Calculated properties

compound; symmetry; functional; distance to the next valence band [eV]
RbMg4Bi2As; P4/mmm; r²SCAN+rVV10; 0.11
K2AgAuF6; I4/mmm; r2SCAN; 1.31
NaLaPo2; R-3m; r²SCAN+rVV10; 0.00
K2C2O4·H2O; C2/c; r2SCAN; 0.00